Calculated properties

According to a learned potential, harmonic, on a structure that the potential relaxed and DFT didn't, Sr2MgGe2O7 (P-421m) has an ω<sub>upper</sub>/ω<sub>lower</sub> of the lowest phonon gap (MLIP, 1 if none) of 1.03, a vibrational zero-point energy calculated with a machine learning force field of 68.5 meV atom⁻¹ and a vibrational entropy at 298 K from a machine-learning potential of 256 J/(mol K). At the a learned potential, harmonic, on a structure that the potential relaxed and DFT didn't level, CaSi<sub>5</sub>P<sub>5</sub>F<sub>2</sub> (R3m) shows an ω<sub>upper</sub>/ω<sub>lower</sub> of the lowest phonon gap (MLIP, 1 if none) of 1.09, a vibrational zero-point energy calculated with a machine learning force field of 58.5 meV atom⁻¹ and a vibrational entropy at 298 K from a machine-learning potential of 273 J/(mol K). According to a learned potential, harmonic, on a structure that the potential relaxed and DFT didn't, Nb<sub>3</sub>Ge<sub>2</sub> (P4/mbm) (element: Ge) has an ω<sub>upper</sub>/ω<sub>lower</sub> of the lowest phonon gap (MLIP, 1 if none) of 1, a vibrational zero-point energy calculated with a machine learning force field of 35.6 meV atom⁻¹, a vibrational entropy at 298 K from a machine-learning potential of 148.0 J/(mol K), an average vibrational frequency of Ge from a machine-learning potential of 216 cm-1 and a MLIP-predicted per-axis RMS thermal displacement of Ge atoms at 298 K of 0.061 angstrom. According to PET-OMat, harmonic, on a structure that the potential relaxed and DFT didn't, Lu2Fe17 (R-3m) has an ω<sub>upper</sub>/ω<sub>lower</sub> of the lowest phonon gap (MLIP, 1 if none) of 1, a vibrational zero-point energy calculated with a machine learning force field of 35.0 meV atom⁻¹ and a vibrational entropy at 298 K from a machine-learning potential of 580 J/(mol K).